triclinic Mo2Bi3SbO12 (P1) was studied in r²SCAN, where its cell volume V equals 251.8 Å³, its number of formula units Z equals 1 and its volume per atom equals 13.99 Å³.

orthorhombic LiGe2SbTe4 (Cmmm) was studied in r2SCAN+rVV10, where its unit cell volume (16 atoms) equals 431.7 Å³.

Within PBEsol, orthorhombic Al3CuSr (Fmm2) is found to have a conventional cell volume of 396.2 Å³ and a number of atoms in the cell of 20.

Within PBEsol, triclinic SnZnCu2S2Se2 (P1) is found to have a unit-cell volume (8 atoms) of 168.0 Å³ and a volume per atom of 21.01 Å³.